First-principles data

Al8Si in I4/mmm; DFT (r2SCAN); unit-cell volume (18 atoms): 281.5 Å³
ordered Mg<sub>0.25</sub>Zn<sub>0.75</sub>Se in I-42m; r2SCAN+rVV10; conventional cell volume (16 atoms): 373.1 Å³
AuAg5Zn6 in Cmmm; DFT (r2SCAN); cell volume V (24 atoms): 372.3 Å³
ScRuIn in P-62m; PET-MAD-S 1.6 (machine-learned potential); volume of the conventional unit cell (9 atoms): 168.8 Å³
CoTi<sub>10</sub>As<sub>5</sub> in I422; DFT (r2SCAN); conventional cell volume: 491.8 Å³; number of atoms in the cell: 32
CoTi2Ge2 in P4/mbm; DFT (r2SCAN); cell volume V: 145.8 Å³; number of atoms in the cell: 10
Al<sub>3</sub>Mg<sub>2</sub> in R-3m; DFT (r2SCAN); unit cell volume (hexagonal axes, Z = 3): 276.4 Å³
Ba3FeTa2O9 in P-3m1; DFT (r2SCAN); unit cell volume (15 atoms): 205.5 Å³; volume per atom: 13.70 Å³
MoTaCr<sub>2</sub>C<sub>4</sub> in Pmm2; MACE-MPA-0 (machine-learned potential); conventional cell volume (8 atoms): 77.66 Å³
Hf2Zr2As in P-3m1; DFT (LDA); volume of the unit cell (5 atoms): 104.3 Å³
SrZrRu2Si2 in P4mm; DFT (PBE); unit-cell volume: 124.1 Å³; number of formula units Z: 1
titanium in Fm-3m; GFN1-xTB (tight binding); volume of the unit cell: 73.19 Å³; number of atoms in the cell: 4; volume per atom: 18.30 Å³
NaInTe<sub>2</sub>O<sub>6</sub> in Pbca; hybrid DFT (HSE06); volume of the unit cell: 1217 Å³; number of atoms in the cell: 80; volume per atom: 15.21 Å³
Zn<sub>3</sub>AuPt<sub>2</sub> in P4/mmm; DFT (LDA); unit cell volume (6 atoms): 84.85 Å³
Al<sub>3</sub>PdZr<sub>2</sub> in R-3m; EAM (force field) (remark: doubtful: it relaxed to a cell whose proportions differ from the given one's by over 8%); unit cell volume (hexagonal axes): 329.9 Å³; number of formula units Z: 3; volume per atom: 18.33 Å³
In<sub>7</sub>As<sub>5</sub>Te<sub>3</sub> in P3m1; r2SCAN+rVV10; conventional cell volume: 458.2 Å³; number of atoms in the cell: 15
uranium trisilicide in Pm-3m; DFT (PBEsol); unit-cell volume (Z = 1): 63.28 Å³
ScZnRbF<sub>6</sub> in F-43m; DFT (r2SCAN); volume of the conventional unit cell: 540.0 Å³; number of formula units Z: 4; volume per atom: 15.00 Å³
Bi<sub>2</sub>Mn<sub>2</sub>Eu in P-3m1; SOGGA (remark: not the ground state); conventional cell volume (Z = 1): 132.6 Å³
aluminum thiophosphate in I-4; SCAN; unit cell volume (Z = 2): 270.2 Å³
MgNaBO<sub>3</sub> in C2/c; DFT (r2SCAN); conventional cell volume (Z = 4): 237.4 Å³
CaSrSe<sub>4</sub> in P4/nbm; DFT (PBEsol); unit-cell volume: 301.7 Å³; number of formula units Z: 2
Ca4SeTe3 in Cmmm; DFT (LDA); unit cell volume: 456.7 Å³; number of formula units Z: 2
ordered WSe<sub>1.75</sub>Te<sub>0.25</sub> in P3m1; PBE+D3(BJ); volume of the conventional unit cell: 244.3 Å³; number of atoms in the cell: 12
bixbyite lutetium oxide; SCAN; unit cell volume: 1111 Å³; number of formula units Z: 16
Al<sub>3</sub>Cu<sub>2</sub>Ni in P4/mmm; DFT (LDA); volume of the unit cell (Z = 1): 72.39 Å³
WTiCu<sub>6</sub>S<sub>8</sub> in F-43m; DFT (r2SCAN); unit cell volume (Z = 4): 1285 Å³
Ga<sub>4</sub>CoZr in Cmcm; DFT (PBE); cell volume: 385.9 Å³; number of formula units Z: 4
Al<sub>14</sub>Pd<sub>32</sub>Ta<sub>3</sub>Zr<sub>9</sub> in Cmm2; DFT (r2SCAN); cell volume: 1843 Å³; number of formula units Z: 2
Sn<sub>3</sub>Sb<sub>2</sub> in Pn-3m; DFT (PBEsol); volume of the conventional unit cell (10 atoms): 351.5 Å³
calcium heptafluorotantalate in Cmcm; hybrid DFT (HSE06); volume of the unit cell (Z = 4): 631.8 Å³
CrCo5 in Cm; DFT (r2SCAN); cell volume: 130.7 Å³; number of atoms in the cell: 12